Calculated properties

1. B₂CaO₆Zr (R-3), at 300 K: DFT (r2SCAN) 50% quantile of the κL-weighted phonon frequency distribution 82 cm⁻¹, 90% quantile of the κL-weighted phonon frequency distribution 207 cm⁻¹
2. O₂RbSb (C2/c), at 300 K: DFT (r2SCAN) 50% quantile of the κL-weighted phonon frequency distribution 43 cm⁻¹, 90% quantile of the κL-weighted phonon frequency distribution 323 cm⁻¹
3. ClLuMoO₄ (P-1), at 600 K: DFT (r2SCAN) 50% quantile of the κL-weighted phonon frequency distribution 45 cm⁻¹, 90% quantile of the κL-weighted phonon frequency distribution 292 cm⁻¹
4. sulvanite-type Cu3TaSe4 (P-43m), at 300 K: DFT (r2SCAN) 50% quantile of the κL-weighted phonon frequency distribution 29 cm⁻¹, 90% quantile of the κL-weighted phonon frequency distribution 58 cm⁻¹
5. Ba₃O₉Sc₂W (P-3m1), at 300 K: DFT (r2SCAN) 50% quantile of the κL-weighted phonon frequency distribution 68 cm⁻¹, 90% quantile of the κL-weighted phonon frequency distribution 299 cm⁻¹
6. BeSe₂Zn (Cm), at 600 K: DFT (r2SCAN) 50% quantile of the κL-weighted phonon frequency distribution 51 cm⁻¹, 90% quantile of the κL-weighted phonon frequency distribution 129 cm⁻¹
7. InGaSeS2 (Cmc21), at 600 K: r2SCAN+rVV10 50% quantile of the κL-weighted phonon frequency distribution 36 cm⁻¹, 90% quantile of the κL-weighted phonon frequency distribution 97 cm⁻¹
8. Nb₂Te₃ (C2/m), at 600 K: r2SCAN+rVV10 50% quantile of the κL-weighted phonon frequency distribution 39 cm⁻¹, 90% quantile of the κL-weighted phonon frequency distribution 100 cm⁻¹